Calculated properties

| crystal | symmetry | theory | unit cell volume [Å³] | number of atoms in the cell | volume per atom [Å³] |
|---|---|---|---|---|---|
| RhPtNiAl3 | P4mm | PBEsol | 78.46 | 6 | 13.08 |